First-principles data

With DFT (PBEsol), we obtain for tetragonal Pd6NiSn (P4/mmm) (on the lattice of Pd6NiGa) a DOS within ~0.2 eV of E_F of 1.161 states/eV per atom.
With BEEF-vdW, we obtain for rhombohedral Cu2Sn3 (R-3c) a DOS within ~0.2 eV of E_F of 0.422 states/eV per atom.
Calculations on Sc2PdAu (P4/mmm) with DFT (r2SCAN) yield a DOS within ~0.2 eV of E_F of 0.696 states/eV per atom, an average Fermi velocity of 5.587 10⁵ m/s, a Drude ħω_p (rms average over x, y and z) of 6.178 eV, a free-carrier plasma energy in the ab plane of 6.056 eV, an unscreened plasma frequency along c of 6.414 eV and a direction-averaged ρλ of 8.556 10⁻¹⁶ Ω m².
With DFT (r2SCAN), we obtain for tetragonal HfTi5Ge4 (P4/m) a DOS within ~0.2 eV of E_F of 0.750 states/eV per atom.